First-principles data

[r²SCAN] BaO3Zn2 (Immm): unit cell volume (Z = 2) = 159.4 Å³
[r²SCAN] CoPt2Rh21 (Immm): unit cell volume = 660.7 Å³, number of formula units Z = 2
[r²SCAN] HfNTi2 (Cmmm): unit cell volume = 118.6 Å³, number of formula units Z = 2, volume per atom = 14.82 Å³
[r²SCAN] Ba2O3Sn (P21/c): unit cell volume (48 atoms) = 995.5 Å³, volume per atom = 20.74 Å³
[Stillinger-Weber (force field)] Hg2Te5Zn3 (I-4m2): unit cell volume (20 atoms) = 608.2 Å³
[r2SCAN-L] Rh2Ta (P21/m): unit cell volume (6 atoms) = 91.50 Å³, volume per atom = 15.25 Å³
[PET-OMat-S (machine-learned potential)] RuRh2Pt (I-4m2): unit cell volume (8 atoms) = 114.5 Å³
[GGA-PBEsol] trigonal As2Mg3: unit cell volume (5 atoms) = 105.1 Å³
[PET-OMAD-S (machine-learned potential)] Al4CaRhSi2 (P4/mmm): unit cell volume = 141.0 Å³, number of atoms in the cell = 8
[rigid-ion Morse (force field)] BaSrTi2O6 (Cm) (remark: doubtful): unit cell volume (20 atoms) = 249.0 Å³, volume per atom = 12.45 Å³
[GGA-PBEsol] WMoO6 (P4/mmm): unit cell volume = 109.7 Å³, number of atoms in the cell = 8
[r²SCAN] NiP2Ta (Pnma): unit cell volume = 218.2 Å³, number of atoms in the cell = 16, volume per atom = 13.64 Å³
[GGA-PBE] orthorhombic PdS2 (Pbca): unit cell volume (12 atoms) = 270.2 Å³
[r²SCAN] Ba4MgN6Si2 (Fddd): unit cell volume = 1830 Å³, number of atoms in the cell = 104
[MACE-MPA-0 (machine-learned potential)] KInO2 (R-3m): unit cell volume (hexagonal axes) = 181.3 Å³, number of atoms in the cell = 12
[r2SCAN+U] Cl2Co2O5Sr3 (Imm2): unit cell volume (24 atoms) = 367.4 Å³
[GGA-PBEsol] IrPdNi4Ge4Si2 (I4mm): unit cell volume (Z = 2) = 327.3 Å³
[r2SCANh] Ge3O24P6SnSr2 (Cc): unit cell volume = 1768 Å³, number of formula units Z = 4
[r²SCAN] Hf6NiTe2 (P-62m): unit cell volume (9 atoms) = 183.6 Å³
[r²SCAN] CaZrO (P3m1): unit cell volume (Z = 26) = 1337 Å³
[GGA-PBEsol] Al2GaN2P (Cm): unit cell volume = 160.6 Å³, number of atoms in the cell = 12
[PBE+D3(BJ)] CdSSeZn (R3m): unit cell volume (hexagonal axes) = 288.5 Å³, number of formula units Z = 3, volume per atom = 24.04 Å³
[r2SCAN+rVV10] Cs5P3Sn (P21/c): unit cell volume = 1336 Å³, number of atoms in the cell = 36
[AM05] SrAuAs (P63/mmc): unit cell volume = 145.5 Å³, number of atoms in the cell = 6